Computed values

At the r2SCAN+rVV10 level, BaMg2Sb2 (P-3m1) shows a unit cell volume (5 atoms) of 160.7 Å³ and a volume per atom of 32.14 Å³.

At the rVV10 level, hexagonal WHfS$_{4}$ (P$\bar{6}$m2) shows a unit cell volume of 122.6 Å³, a number of formula units Z of 1 and a volume per atom of 20.43 Å³.

At the DFT-r2SCAN level, orthorhombic Ta$_{12}$RhAuSb$_{2}$ (Pmm2) shows a unit cell volume (16 atoms) of 285.5 Å³.

At the WC level, Co4HfZrGe4 (Cmmm) shows a unit cell volume of 286.7 Å³ and a number of formula units Z of 2.

At the rev-vdW-DF2 level, monoclinic Zr$_{4}$SnTe$_{10}$ (C2/m) shows a unit cell volume of 918.7 Å³, a number of formula units Z of 2 and a volume per atom of 30.62 Å³.

At the DFT-PBEsol level, rhombohedral AlBSb$_{2}$ (R3m) shows a unit cell volume (hexagonal axes, 12 atoms) of 281.4 Å³.

At the LAK level, NaCl-type cadmium telluride shows a unit cell volume (8 atoms) of 241.3 Å³.

At the DFT-r2SCAN level, monoclinic TiTa$_{2}$O$_{6}$ (C2/m) shows a unit cell volume (36 atoms) of 410.4 Å³.

According to HSE03, cubic AlYZn$_{2}$ (Fm$\bar{3}$m) has a unit cell volume (16 atoms) of 295.4 Å³.

At the DFT-r2SCAN level, K2CO3 (P21/c) shows a unit cell volume (Z = 4) of 372.2 Å³ and a volume per atom of 15.51 Å³.

According to DFT-r2SCAN, orthorhombic Sr$_{6}$AgIn$_{5}$ (Cmmm) has a unit cell volume (24 atoms) of 787.7 Å³.

At the r2SCAN+U level, triclinic CuMgV$_{2}$O$_{6}$ (P1) shows a unit cell volume (10 atoms) of 99.70 Å³ and a volume per atom of 9.970 Å³.